With HISS, we obtain for Al3 Ga1 N3 P1 (space group Cm) (+1.5% isotropic strain within the (010) plane) an elastic strain energy of 5.954 meV/atom and a mean in-plane stress (negative in compression) of 4.953 GPa.
Calculations on periclase (MgO) (uniaxial strain ε = +1.5% along [111]) with DFT-PBEsol yield an elastic strain energy of 2.140 meV/atom and a longitudinal stress in uniaxial tension (+) or compression (−) of 4.954 GPa.
Calculations on ordered MgS0.2Se0.8 (space group I4/mmm) (+0.75% isotropic strain within the (001) plane) with DFT-PBEsol yield an elastic strain energy of 0.951 meV/atom and a mean in-plane stress (negative in compression) of 1.054 GPa.
Calculations on Ag1 Pt4 Sb3 Sr2 (space group P-4m2) (uniaxial strain ε = -1.5% along [001]) with OFR2 yield an elastic strain energy of 0.775 meV/atom and a longitudinal stress in uniaxial tension (+) or compression (−) of -0.893 GPa.
Calculations on Mo3 Nb3 W2 (space group Immm) (+1% isotropic strain within the (001) plane) with PET-OMat-S (machine-learned potential) yield an elastic strain energy of 3.295 meV/atom and a mean in-plane stress (negative in compression) of 3.119 GPa.
With HSE12s+SOC, we obtain for nine-layer rhombohedral BaRuO3 (uniaxial strain ε = -0.8% along [0001]) an elastic strain energy of 0.627 meV/atom and a longitudinal stress in uniaxial tension (+) or compression (−) of -1.812 GPa.
Calculations on In1 Te1 (space group R3m) (-3% isotropic strain within the (0001) plane) with DFT (LDA) yield an elastic strain energy of 13.66 meV/atom and a mean in-plane stress (negative in compression) of -2.234 GPa.
Calculations on Co4 P4 S1 Se3 (space group R3) ((11-20)-plane biaxial strain: +3%, cell clamped out of plane) with PET-OMAD-S (machine-learned potential) yield an elastic strain energy of 26.63 meV/atom and a mean in-plane stress (negative in compression) of 9.723 GPa.
With DFT-HSE06, we obtain for Au4 Ti1 (space group I4/m) ((001)-plane biaxial strain: +2%, cell clamped out of plane) an elastic strain energy of 12.76 meV/atom and a mean in-plane stress (negative in compression) of 5.769 GPa.
With DFT-PBEsol, we obtain for Ba1 P2 S8 Ti1 (space group P-3) (+3% isotropic strain within the (0001) plane) an elastic strain energy of 9.519 meV/atom and a mean in-plane stress (negative in compression) of 2.259 GPa.
With DFT-r2SCAN, we obtain for Ni3 Pt3 Ti2 (space group Pmmm) (+1% axial strain along [010] at fixed cross-section) an elastic strain energy of 1.277 meV/atom and a longitudinal stress in uniaxial tension (+) or compression (−) of 3.545 GPa.
Calculations on Hg2 S6 Se1 Te1 Zn6 (space group Imm2) (-0.8% isotropic strain within the (001) plane) with PET-OMat-S (machine-learned potential) yield an elastic strain energy of 0.651 meV/atom and a mean in-plane stress (negative in compression) of -0.560 GPa.
Calculations on Ag1 Au1 Ca2 Te6 Y2 (space group Amm2) (-1% isotropic strain within the (001) plane) with PET-OMat-S+D3(BJ) (machine-learned potential) yield an elastic strain energy of 1.307 meV/atom and a mean in-plane stress (negative in compression) of -0.765 GPa.
With PET-MAD-S 1.6 (machine-learned potential), we obtain for Ag1 Au1 Hf8 Rh2 (space group I4/mmm) (-1% isotropic strain within the (110) plane) an elastic strain energy of 1.619 meV/atom and a mean in-plane stress (negative in compression) of -1.384 GPa.
With MACE-MPA-0 (machine-learned potential), we obtain for RhPt5 (space group Cmmm) (-3% biaxial strain in the (010) plane) an elastic strain energy of 23.17 meV/atom and a mean in-plane stress (negative in compression) of -8.763 GPa.
Calculations on S1 Zn1 (space group P3m1) (-1.6% isotropic strain within the (11-20) plane) with Stillinger-Weber (force field) yield an elastic strain energy of 3.395 meV/atom and a mean in-plane stress (negative in compression) of -1.828 GPa.
With DFT-r2SCAN, we obtain for Ca3 O1 Si1 (space group Imma) (-4.5% isotropic strain within the (010) plane) an elastic strain energy of 47.79 meV/atom and a mean in-plane stress (negative in compression) of -8.807 GPa.
With DFT-PBEsol, we obtain for Cd7 S1 Te6 (space group R3m) (-0.5% isotropic strain within the (0001) plane) an elastic strain energy of 0.493 meV/atom and a mean in-plane stress (negative in compression) of -0.373 GPa.
Calculations on F4 O2 Os1 (space group P61) (+1% isotropic strain within the (0001) plane) with r2SCAN+D3(BJ) yield an elastic strain energy of 0.285 meV/atom and a mean in-plane stress (negative in compression) of 0.338 GPa.
With r2SCAN+D3(BJ), we obtain for zinc-blende BeS (space group F-43m) (+2% uniaxial strain along [110], other dimensions held) an elastic strain energy of 3.326 meV/atom and a longitudinal stress in uniaxial tension (+) or compression (−) of 3.902 GPa.
With SCAN+rVV10, we obtain for ordered GeTe0.5Se0.5 (space group P4/mmm) (uniaxial strain ε = -1% along [110]) an elastic strain energy of 1.642 meV/atom and a longitudinal stress in uniaxial tension (+) or compression (−) of -1.855 GPa.
With PET-OMat-S (machine-learned potential), we obtain for As1 B3 In1 P3 (space group Cm) (+0.5% isotropic strain within the (001) plane) an elastic strain energy of 0.471 meV/atom and a mean in-plane stress (negative in compression) of 0.920 GPa.
With MACE-MPA-0 (machine-learned potential), we obtain for L12 AuCu3 (+3.6% [001]/[110] shear strain) an elastic strain energy of 3.755 meV/atom and a shear stress τ of 2.457 GPa.
Calculations on As2 Sc3 Se1 (space group P63/mmc) (+3% axial strain along [0001] at fixed cross-section) with PET-OMat-S (machine-learned potential) yield an elastic strain energy of 7.832 meV/atom and a longitudinal stress in uniaxial tension (+) or compression (−) of 3.996 GPa.